Computed values

At the r2SCAN+U level, Zn2MnTaO6 (space group P1) shows a theoretical band gap of 1.3 eV. At the r2SCAN+rVV10 level, Cs2LiScBr6 (space group R-3m) shows a theoretical band gap of 3.5 eV.